Calculated properties

Calculations on oxygen-site nitrogen in GeO4Zr (I4_1/a) with r²SCAN with HSE06 band edges yield a (+/0) charge transition level above the VBM of 1.32 eV, a (+/0) charge transition level below the CBM of 4.46 eV, a (0/−) charge transition level above the VBM of 2.34 eV and a (0/−) charge transition level below the CBM of 3.44 eV. With HSE06, we obtain for a sulfur antisite on the antimony site in α-AgS2Sb (C2/c) (remark: further charges may be stable) a (+/−) charge transition level above the VBM of 0.82 eV and a (+/−) charge transition level below the CBM of 1.30 eV. With DD-RSH-CAM, we obtain for molybdenum-site manganese in powellite (CaMoO4) (remark: further charges may be stable) a (+/0) charge transition level above the VBM of 0.98 eV, a (+/0) charge transition level below the CBM of 5.82 eV, a (0/−) charge transition level above the VBM of 2.04 eV, a (0/−) charge transition level below the CBM of 4.77 eV, a (−/2−) charge transition level above the VBM of 4.31 eV and a (−/2−) charge transition level below the CBM of 2.50 eV. With HSE06, we obtain for scandium-site magnesium in cubic NSc a (0/−) charge transition level above the VBM of 0.00 eV and a (0/−) charge transition level below the CBM of 0.92 eV. With HSE06, we obtain for an oxygen antisite on the fluorine site in B3Ca5FO9 (Cm) (remark: further charges may be stable) a (0/−) charge transition level above the VBM of 1.13 eV and a (0/−) charge transition level below the CBM of 4.91 eV. With HSE06, we obtain for the mercury self-interstitial in Hg2MgS3 (Imm2) (remark: further charges may be stable) a (2+/+) charge transition level above the VBM of 1.50 eV, a (2+/+) charge transition level below the CBM of 0.04 eV, a (+/0) charge transition level above the VBM of 1.53 eV and a (+/0) charge transition level below the CBM of 0.01 eV. With DD-RSH-CAM, we obtain for a nitrogen vacancy in Al3N4Sc (Cm) (crystallographic site 2a located at 0.3, 0, 0.29) (remark: further charges may be stable) a (0/−) charge transition level above the VBM of 4.88 eV, a (0/−) charge transition level below the CBM of 0.76 eV, a (−/2−) charge transition level above the VBM of 5.56 eV and a (−/2−) charge transition level below the CBM of 0.09 eV. Calculations on the magnesium self-interstitial in BaMgO2 (Cmcm) with r²SCAN with HSE06 band edges (remark: further charges may be stable) yield a (2+/+) charge transition level above the VBM of 4.31 eV, a (2+/+) charge transition level below the CBM of 0.38 eV and a (+/0) charge transition level above the VBM of 4.61 eV.